First-principles data

We ran r2SCAN on orthorhombic Sc4GeS2 (Cmcm, no. 63) and found that its area-weighted mean surface energy from the Wulff construction is 1.02 J/m², its percentage of total facet area from the dominant form in the equilibrium morphology is 48 %, its flatness of the Wulff polyhedron is 1.034, its Wulff shape elongation is 1.1, its ECS sphericity is 0.91 and its 5 nm particle formation energy is -1.373 eV/atom.

We ran r2SCAN on monoclinic SrRh3O6 (C2/m, no. 12) and found that its area-weighted mean surface energy from the Wulff construction is 1.13 J/m², its percentage of total facet area from the dominant form in the equilibrium morphology is 39 %, its flatness of the Wulff polyhedron is 1.43, its Wulff shape elongation is 1, its ECS sphericity is 0.88 and its 5 nm particle formation energy is -1.282 eV/atom.

When orthorhombic CaCuIn3 (Pmma, no. 51) is calculated with r2SCAN+rVV10, the area-weighted mean surface energy from the Wulff construction is 0.917 J/m², the percentage of total facet area from the dominant form in the equilibrium morphology is 34 %, the flatness of the Wulff polyhedron is 1.05, the Wulff shape elongation is 1.01, the ECS sphericity is 0.95 and the 5 nm particle formation energy is -0.201 eV/atom.

We ran r2SCAN on tetragonal tungsten trioxide (P4/nmm, no. 129) and found that its area-weighted mean surface energy from the Wulff construction is 0.48 J/m², its percentage of total facet area from the dominant form in the equilibrium morphology is 81 %, its flatness of the Wulff polyhedron is 1.932, its Wulff shape elongation is 1, its ECS sphericity is 0.83 and its 5 nm particle formation energy is -2.243 eV/atom.